DFT results

Crystal  Symmetry  Functional  V a-axis RMS displacement at 298 K [Å]  V rms displacement from equilibrium along b, ⟨u_b²⟩^(1/2), at 298 K [Å]  r.m.s. amplitude of thermal vibration of V along the c-axis at T = 298 K [Å]  O a-axis RMS displacement at 298 K [Å]  O rms displacement from equilibrium along b, ⟨u_b²⟩^(1/2), at 298 K [Å]  r.m.s. amplitude of thermal vibration of O along the c-axis at T = 298 K [Å]
CuMnVO4  Cmcm  r2SCAN+U  0.073  0.073  0.072  0.099  0.099  0.088